Within PBEsol, sphalerite (zinc sulfide) (+3% uniaxial deformation along [001]) is found to have a mean electron effective mass of 0.17 m_e. In experiments on unstrained ZnS (zincblende, F-43m), the electron mass is 0.34 m_e (average mass at zone centre). Cd5HgS3Te3 [Pm] was studied in mBJ, where its mean electron effective mass equals 0.17 m_e. Within vdW-DF, AlB3N4 [P-43m] is found to have a mean electron effective mass of 0.42 m_e. Within LDA (VWN), cubic perovskite cesium cadmium bromide [No. 221] is found to have a mean electron effective mass of 0.13 m_e. Within LDA, Ga5AlN6 [R3] is found to have a mean electron effective mass of 0.20 m_e. zinc silicon nitride (ZnSiN2) [No. 166] (biaxially strained by -1.6% in the (0001) plane) was studied in PBE, where its mean electron effective mass equals 0.44 m_e. ordered CaMo0.5W0.5O4 [No. 82] was studied in RPBE (remark: doubtful), where its mean electron effective mass equals 4.31 m_e. Within vdW-DF2, double perovskite barium magnesium tungstate [No. 225] is found to have a mean electron effective mass of 1.29 m_e.